- Ti2MoAu (space group Fm-3m): PBEsol+DMFT largest lasting moment of a d shell in the paramagnet 0.148 μB, largest instantaneous moment of a d shell 1.696 μB, mass enhancement of the quasiparticles 1.138
- Cu3Ni (space group P6_3/mmc): PBEsol+DMFT largest lasting moment of a d shell in the paramagnet 0.154 μB, largest instantaneous moment of a d shell 0.967 μB, mass enhancement of the quasiparticles 1.359
- ordered W0.25Mo0.75 (space group Fm-3m): PBEsol+DMFT largest lasting moment of a d shell in the paramagnet 0.096 μB, largest instantaneous moment of a d shell 1.745 μB, mass enhancement of the quasiparticles 1.074
- FeRhNi2 (space group P4/mmm): PBEsol+DMFT largest lasting moment of a d shell in the paramagnet 2.566 μB, largest instantaneous moment of a d shell 2.801 μB
- VW (space group Pm-3m): PBEsol+DMFT largest lasting moment of a d shell in the paramagnet 0.140 μB, largest instantaneous moment of a d shell 1.779 μB, mass enhancement of the quasiparticles 1.116
- FeIr2Al4 (space group P4_2/mmc): PBEsol+DMFT largest lasting moment of a d shell in the paramagnet 0.183 μB, largest instantaneous moment of a d shell 1.603 μB, mass enhancement of the quasiparticles 1.182
- Nb2Co3NiSi4 (space group P-4m2): PBEsol+DMFT largest lasting moment of a d shell in the paramagnet 0.291 μB, largest instantaneous moment of a d shell 1.737 μB, mass enhancement of the quasiparticles 1.321
- MoGaO4 (space group I41md), (110) surface, 4.6 Å film: PBEsol+DMFT largest lasting moment of a d shell in the paramagnet 0.773 μB, largest instantaneous moment of a d shell 1.651 μB